Crystal; Symmetry; Theory; Unit cell volume (Z = 1) [Å³]
FeS2O6F2; No. 2; r2SCAN+U; 153.7